Simulation summary

Formula	Space group	Case	Functional	Calculated E<sub>gap</sub> [eV]	measured
C7H7BrN2S	P-1	-	HSE06	4.33	-
tetragonal Co<sub>2</sub>NiSn	#123	at the lattice parameters of Pd<sub>2</sub>NiSn	LDA	0.00	-
FrIF4	I4/mcm	-	HSE06	4.60	-
LaN2	C2/c	-	HSE06	0.00	-
Rb2Rh2USe6	C2/m	-	HSE06	1.66	-
orthorhombic KGaSnSe<sub>4</sub>	#23	r2SCAN+rVV10 optimized structure	PBE0	3.30	KGaSnSe4 (γ, cubic, Pa-3): band gap = 2.1 eV
monoclinic SbSBr	#12	-	rVV10	1.16	SbSBr (Pnma): optical gap = 2.22 eV (optical absorption)
(110) cubic HfFeIrGa surface	#216	6.5 Å thin film	MS0	0.00	-
tetragonal La<sub>5</sub>Sb<sub>4</sub>As	#139	-	HSE06	0.00	-
full-Heusler MnPd<sub>2</sub>Sn	-	-	HSE06	0.00	-
Eu2FeSbO6	C2/m	-	HSE06	0.00	-
triclinic Rb<sub>6</sub>PtGe<sub>2</sub>O<sub>2</sub>S<sub>6</sub>	#2	-	rev-vdW-DF2	2.02	-